First-principles data

## ordered Sn0.1875Ge0.1875Si0.625 in Cm, substitutional indium on the germanium site (InGe) (site 1 of 3), sublattice concentration 1/6
DFT-r2SCAN results
substitution energy: 0.75 eV

## InSbSe2 in R-3m, mobile electrons
r2SCAN+SOC results
remark: The undoped crystal's own electrons and holes change the coefficient by 10 μV/K or more up to 10²⁰ per cm³ at 300 K, up to 10²⁰ at 600 K and up to 10²⁰ at 900 K, and the second set's often at heavier doping and lower temperature too. Those values, of which some even have their sign reversed, hang on the overlap, and on giving electrons and holes the same relaxation time. r2SCAN can close a real gap. HSE06 gives these bands no gap
Seebeck coefficient at 900 K (doping 1e+18 per cm³): 31 μV/K
Seebeck coefficient at 900 K (doping 1e+19 per cm³): 26 μV/K
Seebeck coefficient at 900 K (doping 1e+20 per cm³): -21 μV/K
Seebeck coefficient at 900 K (doping 1e+21 per cm³): -94 μV/K